First-principles data

DFT (r2SCAN) gives AgPN₂ [I4̄2d] (remark: signs depend on the cell's orientation) a piezoelectric coefficient e14 of 0.23 C/m2 and a piezoelectric coefficient e36 of 0.20 C/m2.
r2SCAN+rVV10 gives TlCrSnS₄ [Pm] a theoretical electronic band gap of 0.89 eV.
DFT (r2SCAN) predicts that Pb₂CdSnSe₄ [R3̄m] has an E_f of -0.60 eV/atom.
DFT (r2SCAN) predicts that AgCoSe₂ [R3m] has a volume per atom of 19.0 A^3/atom.
DD-r2SCANH with spin-orbit coupling predicts that LuCu₃O₆ [C2/m] has a theoretical electronic band gap of 0.97 eV.
DFT (r2SCAN) gives ordered Mg₀.₅Cd₀.₅O [Pmmn] an electron density-of-states effective mass of 0.26 m0, an effective density of states at the conduction band edge at room temperature of 3.4e+18 per cm³, a gap to the next-higher conduction band of 3.56 eV, an effective mass of holes of 1.3 m0, a hole density-of-states effective mass of 4.0 m0 and a 300 K effective density of valence-band states NV of 2e+20 per cm³.
DFT (r2SCAN) gives Y₃Al₄Si₆ [P3̄m1] an elastic constant C11 of 144 GPa, an elastic constant C12 of 67.4 GPa, an elastic constant C13 of 51.9 GPa, an elastic constant C33 of 134 GPa, an elastic constant C44 of 55.0 GPa and an elastic constant C14 of 12.6 GPa.
r2SCAN+rVV10 gives DyBr₃ [C2/m] a volume per atom of 34.2 A^3/atom.
r2SCAN+rVV10 predicts that rock-salt NbN(100) grown on ZrN(100) has a work of separation of 3.94 J/m2, a smallest cross-interface atomic separation of 2.19 angstrom and a Φ(NbN) − Φ(ZrN) of 0.912 eV.
DFT (r2SCAN) predicts that SrPd₂GaSn [P4/nmm] has a σ_abs/V for a small spherical nanoparticle in water at λ = 400–700 nm of 36 μm²/μm³ and a σ_abs/V for a small spherical nanoparticle in water at λ = 700–1350 nm of 5.0 μm²/μm³.
hybrid DFT (HSE06) predicts that In₆Ge₂IrO₈ [Fm3̄m] has a theoretical electronic band gap of 0.00 eV.
r2SCAN+rVV10 gives Im-3m Na(110) on P42/mnm MgF2(110) (remark: this method failed a lab check: work of separation) a work of separation of 0.49 J/m2.
DFT (r2SCAN) gives Sc2RhGeSi [C2/m] a B0 of 124 GPa.
r2SCAN+rVV10 predicts that Cs₂NaAcI₆ [Fm3̄m] has an electron band mass of 1.00 m0.
HSE06+D3 gives PdCrO₂ delafossite (remark: in its own antiferromagnetic order) a magnetization M of 0.00 μB per atom.
r2SCAN+rVV10 predicts that KSnAsS₅ [Pbam] (for T = 300 K) has a 3rd-order/2nd-order force ratio in percent for thermal displacements with classical statistics of 18, a four-phonon percentage of the total scattering rate of heat-carrying phonons of 26 and an off-diagonal contribution to lattice thermal conductivity in percent of 31.
DFT (r2SCAN) gives the (112̄0) facet of InMnGaF₆ [P312] (5.4 Å thin film) a surface electron affinity (EA) of 2.40 eV.
DFT (r2SCAN) predicts that La₂Ni [C2/m] has a theoretical density of 6.60 g cm⁻³, an E_compound − E_competing phases of 17 meV atom⁻¹, a crystal binding energy relative to isolated atoms of 4.37 eV/atom and a DOS at EF of 0.91 per eV per atom.
hybrid DFT (HSE06) predicts that a (110)-oriented film of Sr₂PdAg (approx. thickness 13 Å, Li instead of the outermost Ag) has a theoretical electronic band gap of 0.00 eV.
DFT (r2SCAN) gives Ta2NbIr3 [Imma] a Vzz(Nb) of -1.87 ×10²¹ V/m², a Nb NQCC (absolute value) of 14.5 MHz and a highest nuclear quadrupole resonance frequency of niobium of 2.27 MHz.
r2SCAN+U predicts that CuPtAsO₆ [C2/c] has a magnetic moment at the Cu site of 0.77 Bohr magnetons and a magnetic moment at the Pt site of 0.21 Bohr magnetons.
DFT (r2SCAN) predicts that the 119Sn nuclear gamma resonance (NGR) spectrum of Mn₂Pd₄AlSn [R3̄m] has a δ(Sn) relative to CaSnO₃ or SnO₂ of 1.38 mm/s, a Mössbauer quadrupole splitting of tin of 0.05 mm/s, a Vzz(Sn) of -0.55 ×10²¹ V/m² and an EFG asymmetry parameter η at the Sn site of 0.00.
DFT (PBEsol) gives BaRh2Sn2 [I4/mmm] a lowest ω_opt(Γ) (< 0 if imaginary) of 87.94 cm-1.
r2SCAN+U gives LaCrWO6 [P-31c] a number of 5d electrons per tungsten atom in filled states of 2.9, an occupied W 5d band center relative to the valence band maximum of -5.29 eV, a number of 2p electrons per oxygen atom in filled states of 4.9 and an occupied O 2p band center relative to the valence band maximum of -3.32 eV.
PBEsol, harmonic predicts that Co₄Be₂Ge₃ [R3̄m] has a lowest Γ-point optical phonon frequency (PBEsol, negative if imaginary) of 111 cm-1, a PBEsol maximum zone-center phonon frequency without the nonanalytic term of 436 cm-1, a lowest cell-doubling zone-boundary phonon frequency from PBEsol (imaginary frequencies given as negative) of 61 cm-1, a largest imaginary phonon frequency from PBEsol (shown as negative, 0 if none) of 0 cm-1, a highest phonon frequency calculated with PBEsol of 441 cm-1 and a ⟨ωph⟩ from PBEsol of 251 cm-1.
PBEsol+DMFT at 600 K with a fixed double counting gives CoPd3Se [P21] (double counting: fixed, bands: pbesol, kelvin: 600) a share of the density of states projected onto magnetic ions at the poorer gap edge in dynamical mean-field theory (0 if there is no gap or a wide band sets it) of 0.00 %.
DFT (r2SCAN) gives Zr2InN [R-3m] a mean Bader basin volume V_Bader of Zr of 14.9 Å^3, a mean Bader basin volume V_Bader of In of 27.5 Å^3 and a mean Bader basin volume V_Bader of N of 12.6 Å^3.
DFT (r2SCAN) predicts that Ag₂MgGeS₄ [P4̄2m] has a magnetization M of 0.00 μB per atom.
DFT (r2SCAN) predicts that PrV2O6(IO3) [Pbcm] has a number of 5d electrons per praseodymium atom in filled states of 1.1, an occupied Pr 5d band center relative to the valence band maximum of -2.91 eV, a number of 3d electrons per vanadium atom in filled states of 2.9, an occupied V 3d band center relative to the valence band maximum of -3.15 eV, a number of 5p electrons per iodine atom in filled states of 2.2 and an occupied I 5p band center relative to the valence band maximum of -4.90 eV.
OFR2 predicts that ZrPd₂Au [I4/mmm] (under 10 GPa pressure) has a volume per atom of 15.7 A^3/atom.
r2SCAN+U with the gap of HSE06, with independent particles gives CuVO₃ [R3c] (gap: HSE06, wavelength: 240, period: 100, width: 30, height: 150) a n_film(240 nm) of 2.73 and a film extinction coefficient at 240 nm of 1.45.
DFT (r2SCAN) predicts that Ba₃IrO₆ [Fm3̄m] has a mean Bader basin volume V_Bader of Ba of 24.2 Å^3, a mean Bader basin volume V_Bader of Ir of 10.2 Å^3 and a mean Bader basin volume V_Bader of O of 14.6 Å^3.